First-principles data

formula	symmetry	system	theory	remark	result
V2Sn3Te10	C2/m, no. 12	-	HSEsol	-	theoretical E_gap 0.00 eV
ZrMoGe	Pnma, no. 62	-	r²SCAN	-	formation energy from the elements -0.65 eV per atom
SrYF5	C2/c, no. 15	-	r²SCAN	-	frequency of the most intense IR-active phonon 211 1/cm; intensity of the strongest IR band 306 km/mol; summed IR intensity ΣI_IR 1866 km/mol; highest polar longitudinal optical phonon frequency 512 1/cm
MoCr2Ga	Ama2, no. 40	-	r²SCAN	-	first-neighbor distance r(Cr–Cr) 2.39 Å; closest Mo–Cr contact distance 2.40 Å; closest Cr–Ga contact distance 2.65 Å
In2BSbAs2	Imm2, no. 44	+1% uniaxial strain along [100]	PBEsol	-	theoretical E_gap 0.00 eV
Sr4Sn3VO12	Fmmm, no. 69	-	HSE06	-	theoretical E_gap 2.75 eV
YMg3Pd	P2_1/m, no. 11	-	the RPA on formation and cohesion (on r2SCAN's orbitals)	-	E_coh (RPA) 2.79 eV per atom; random-phase-approximation (RPA) formation energy -0.40 eV per atom
Cu3In2GaTe6	Cm, no. 8	-	PET-OMAD-S (machine-learned potential)	-	atomic volume 28.7 Å^3/atom
CsSmSiS4	P2_12_12_1, no. 19	-	r2SCAN+rVV10 and r2SCAN	-	frequency of the most intense IR-active phonon 501 1/cm; intensity of the strongest IR band 406 km/mol; summed IR intensity ΣI_IR 2175 km/mol; highest polar longitudinal optical phonon frequency 587 1/cm
CoPd2Pt5	I4/mmm, no. 139	-	r²SCAN	-	⟨q_Bader⟩(Co) 0.81 e; ⟨q_Bader⟩(Pd) 0.09 e; ⟨q_Bader⟩(Pt) -0.20 e
m-hafnium dioxide	-	La-on-Hf substitution neighboring a Sn-on-Hf substitution (LaHf–SnHf)	HSE06	the host may rearrange around La_Hf–Sn_Hf(+1); the host may rearrange around La_Hf(+1)	pairing energy for La_Hf^+ + Sn_Hf^0 → (La_Hf–Sn_Hf)^+ (positive = bound) 0.41 eV
Ba2Sb2O2Se3	C2/m, no. 12	-	r2SCAN + spin-orbit coupling	The undoped crystal's own electrons and holes change the coefficient by 10 μV/K or more up to 10¹⁸ per cm³ at 900 K, and the second set's often at heavier doping and lower temperature too. Those values hang on the gap, and on giving electrons and holes the same relaxation time. r2SCAN usually makes a gap too narrow. HSE06 gives these bands a gap of 1.39 eV	relaxation-time-normalized electrical conductivity of the undoped crystal at 600 K 0.00022 ×10¹⁸ per Ω m s; relaxation-time-normalized electrical conductivity of the undoped crystal at 900 K 0.014 ×10¹⁸ per Ω m s
ZnSnO3	R-3c	-	r²SCAN	has imaginary modes	optical permittivity ε_opt 4.32; refractive index n 2.08; birefringence 0.050; R (below Eg) 0.123; electronic polarizability 7.15 Å³ per formula unit; highest polar longitudinal optical phonon frequency 710 1/cm
Nb4MoRu	P4/mmm, no. 123	-	r²SCAN	-	ωp 5.62 eV; rms band velocity at the Fermi level 6.47 ×10⁵ m/s; ρ·λ 11.4 ×10⁻¹⁶ Ω m²; smallest principal plasma frequency 4.45 eV; highest plasma frequency ωp in any direction 6.13 eV; resistivity–mean free path product along the best axis 9.59 ×10⁻¹⁶ Ω m²
4H-silicon carbide	-	Ru in an interstitial position (Ru_i)	DD-RSH-CAM	-	(2+/+) double donor level above the valence band 2.24 eV; (2+/+) double donor level below the conduction band 1.12 eV; (−/2−) double acceptor level above the valence band 2.66 eV; (−/2−) double acceptor level below the conduction band 0.69 eV
delafossite copper(I) aluminate	R-3m, no. 166	Mg-on-Cu substitution (MgCu)	HSE06	-	(+/0) donor level above the valence band 2.50 eV; (+/0) donor level below the conduction band 0.99 eV; (0/−) acceptor level above the valence band 3.22 eV; (0/−) acceptor level below the conduction band 0.26 eV
Zn2TiPbO6	R3, no. 146	-	r²SCAN	-	lowest q = 0 optical phonon frequency ν_opt (minus sign if imaginary) 101.7 1/cm
4H-ZnS	P63mc	Zn vacancy, site 2b at 1/3 2/3 0.25, in the growth that favours it most	r2SCAN with HSE06 band edges	further charges may be stable	formation energy at the VBM for charge state +4 2.28 eV; formation energy at the VBM for charge state +3 1.78 eV; formation energy at the VBM for charge state +2 1.67 eV; formation energy at the VBM for charge state +1 2.64 eV; formation energy at the VBM for charge state 0 2.80 eV; formation energy at the VBM for charge state -1 3.30 eV
Y2NiSi	Amm2	-	r²SCAN	-	number of electrons in occupied 4d states per Y atom 2.1; occupied Y 4d band center relative to the Fermi level -1.82 eV; number of electrons in occupied 3d states per Ni atom 8.9; occupied Ni 3d band center relative to the Fermi level -1.78 eV; number of electrons in occupied 3p states per Si atom 3.3; occupied Si 3p band center relative to the Fermi level -2.30 eV
Ca5MgS6	C2/m, no. 12	at 300 K	r²SCAN	-	third-order anharmonic force in classically sampled thermal configurations as a percent of the harmonic force 17; percent of heat-carrying phonon scattering due to four-phonon processes 17
La2CuZnAl6	P4mm, no. 99	-	r²SCAN	-	average Bader volume of La 23.0 Å3; average Bader volume of Cu 25.4 Å3; average Bader volume of Zn 25.2 Å3; average Bader volume of Al 17.1 Å3
Er5Sb3	Pnma, no. 62	121Sb Mössbauer resonance	r2SCAN+rVV10	-	average isomer shift relative to InSb 1.83 mm/s
C9H5N	P-1, no. 2	at 1 GPa	rVV10	-	lowest q = 0 optical phonon frequency ν_opt (minus sign if imaginary) 34.89 1/cm
potassium tetrafluoromanganate(III)	P2_1/c, no. 14	-	r2SCAN+U	-	effective valence band density of states (300 K) 2.3e+20 cm^-3; E(VB) − E(VB−1) in the spin channel of the valence-band maximum 0.47 eV; ΔE to VB top of opposite spin 2.32 eV
(H3O)2KAlF6	Pa-3, no. 205	-	r²SCAN	-	energy offset between the first and second valence bands 0.00 eV
IrCuZn2	I4/mmm, no. 139	-	r²SCAN	-	number of electrons in occupied 5d states per Ir atom 8.6; occupied Ir 5d band center relative to the Fermi level -2.51 eV; number of electrons in occupied 3d states per Cu atom 9.8; occupied Cu 3d band center relative to the Fermi level -3.23 eV; number of electrons in occupied 3d states per Zn atom 10; occupied Zn 3d band center relative to the Fermi level -7.43 eV
K2GaSb2	Pnma, no. 62	-	r2SCAN+rVV10	-	number of electrons in occupied 3p states per K atom 6.0; centre of gravity of the occupied K 3p states with respect to the top of the valence band -14.43 eV; number of electrons in occupied 4s states per Ga atom 1.2; centre of gravity of the occupied Ga 4s states with respect to the top of the valence band -6.33 eV; number of electrons in occupied 4p states per Ga atom 2.1; number of electrons in occupied 5s states per Sb atom 1.6
KBa3CrTiRu2O12	Cmme, no. 67	-	r²SCAN	-	D_calc 6.32 g cm⁻³; energy above the convex hull of competing phases 51 meV atom⁻¹; cohesive energy 5.48 eV per atom
keutschite (AgCu2AsS4)	-	Mg-on-Cu substitution (MgCu)	HSE06	-	(+/0) donor level above the valence band 1.18 eV; (+/0) donor level below the conduction band 0.01 eV
WTlOBr4	P-1, no. 2	N-on-O substitution (NO), 1 in 4	r2SCAN+rVV10	-	a-axis length 3.812 Å; b-axis lattice constant 6.762 Å; c-axis lattice parameter 7.722 Å; mean distance between the dopant and its 2 nearest neighbours 1.836 Å; volume change per atom 0.231 %
Co4Mn3Fe	Im-3m, no. 229	-	r2SCAN-L	-	net spin moment 2.13 Bohr magnetons per atom
ZrAgZn	P-6m2, no. 187	-	r²SCAN	-	DOS within ~0.2 eV of EF 0.540 states/eV per atom; mean Fermi speed 4.335 10⁵ m/s